DFT results

InCa (Pm-3m, No. 221)
functional: PET-OMat-S (machine-learned potential)
cell volume V: 57.85 Å³
number of formula units Z: 1

GeSi5N8 (I-4)
functional: PBE
unit cell volume: 281.2 Å³
number of formula units Z: 2
volume per atom: 10.04 Å³

LaTaCuSi (Pmmm)
functional: r²SCAN
unit cell volume: 325.8 Å³
number of atoms in the cell: 16
volume per atom: 20.36 Å³

InAl2GaAsBi3 (Pm, No. 6)
functional: PET-MAD-S 1.6 (machine-learned potential)
cell volume: 248.7 Å³
number of formula units Z: 1
volume per atom: 31.09 Å³

HgGa2S4 (C2)
functional: SevenNet-l3i5 (machine-learned potential)
cell volume (Z = 2): 331.6 Å³

Sc5Sb4Se (I4/m)
functional: PBEsol
cell volume V (20 atoms): 470.9 Å³
volume per atom: 23.55 Å³

Ni2Co2RuFe3 (Fmm2, No. 42)
functional: PET-OMat-S (machine-learned potential)
unit-cell volume: 364.8 Å³
number of atoms in the cell: 32
volume per atom: 11.40 Å³

LiIn2Ge (Fm-3m)
functional: r²SCAN
conventional cell volume: 351.1 Å³
number of atoms in the cell: 16